First-principles data

crystal & space group & method & quadrupole coupling size (In) [MHz] & highest NQR line (In) [MHz] & field gradient Vzz (Se) [×10²¹ V/m²] & field gradient's asymmetry (Se) & field gradient Vzz (S) [×10²¹ V/m²] & field gradient's asymmetry (S) \\
\hline
InScSeS & R3m & r2SCAN meta-GGA & 72.7 & 12.1 & 4.88 & 0.00 & 1.04 & 0.00 \\